OFR2 predicts that ScMoCr4 (space group F-43m) has a volume of the unit cell (24 atoms) of 320.6 Å³.